{"formula": "Cs3SrMg2Cl9", "sg": "P-3m1", "xc": "r2SCAN + SOC", "valence split off energy [eV]": 0.065, "valence spin splitting [meV]": 0.00, "valence spin splitting coefficient α [eV Å]": 0.00, "conduction spin splitting [meV]": 0.00, "conduction spin splitting coefficient α [eV Å]": 0.00}
{"formula": "ZnGaAlS4", "sg": "I-4", "xc": "r2SCAN + SOC", "valence split off energy [eV]": 0.073, "valence spin splitting [meV]": 0.00, "valence spin splitting coefficient α [eV Å]": 0.10, "conduction spin splitting [meV]": 0.00}
{"formula": "chalcopyrite CuGaSe2", "sg": "I-42d", "xc": "r2SCAN + SOC", "valence split off energy [eV]": 0.14, "valence spin splitting [meV]": 3, "valence spin splitting coefficient α [eV Å]": 0.15, "conduction spin splitting [meV]": 0.00, "conduction spin splitting coefficient α [eV Å]": 0.10}
{"formula": "BaCa2S3", "sg": "P-3m1", "xc": "r2SCAN + SOC", "valence split off energy [eV]": 0.11, "valence spin splitting [meV]": 0.00, "valence spin splitting coefficient α [eV Å]": 0.00, "conduction spin splitting [meV]": 0.00, "conduction spin splitting coefficient α [eV Å]": 0.00}
{"formula": "ClCu2I", "sg": "I-42d", "xc": "r2SCAN + SOC", "valence split off energy [eV]": 0.13, "valence spin splitting [meV]": 9, "valence spin splitting coefficient α [eV Å]": 0.09, "conduction spin splitting [meV]": 0.00}
{"formula": "AcAsHLi", "sg": "P4/nmm", "xc": "r2SCAN + SOC", "valence split off energy [eV]": 0.38, "valence spin splitting [meV]": 0.00, "valence spin splitting coefficient α [eV Å]": 0.00, "conduction spin splitting [meV]": 0.00, "conduction spin splitting coefficient α [eV Å]": 0.00}
{"formula": "F6Fr2IrNa", "sg": "Fm-3m", "xc": "r2SCAN + SOC", "valence split off energy [eV]": 0.75, "valence spin splitting [meV]": 0.00, "valence spin splitting coefficient α [eV Å]": 0.00, "conduction spin splitting [meV]": 0.00, "conduction spin splitting coefficient α [eV Å]": 0.00}
{"formula": "Na2ZnSe2", "sg": "Ibam", "xc": "r2SCAN + SOC", "valence split off energy [eV]": 0.36, "valence spin splitting [meV]": 0.00, "valence spin splitting coefficient α [eV Å]": 0.00, "conduction spin splitting [meV]": 0.00, "conduction spin splitting coefficient α [eV Å]": 0.00}
{"formula": "defect chalcopyrite Al2HgTe4", "xc": "r2SCAN + SOC", "valence split off energy [eV]": 0.80, "valence spin splitting [meV]": 0.00, "conduction spin splitting [meV]": 0.00, "conduction spin splitting coefficient α [eV Å]": 0.12}
{"formula": "AgGaTe4Zn2", "sg": "I-42m", "xc": "r2SCAN + SOC", "valence split off energy [eV]": 0.74, "valence spin splitting [meV]": 0.00, "valence spin splitting coefficient α [eV Å]": 0.14, "conduction spin splitting [meV]": 0.00}
{"formula": "MgN2Zr", "sg": "I41/amd", "xc": "r2SCAN + SOC", "valence split off energy [eV]": 0.063, "valence spin splitting [meV]": 0.00, "valence spin splitting coefficient α [eV Å]": 0.00, "conduction spin splitting [meV]": 0.00, "conduction spin splitting coefficient α [eV Å]": 0.00}
{"formula": "K2RbSe4V", "sg": "I-42m", "xc": "r2SCAN + SOC", "valence split off energy [eV]": 0.19, "valence spin splitting [meV]": 0.00, "valence spin splitting coefficient α [eV Å]": 0.06, "conduction spin splitting [meV]": 0.00}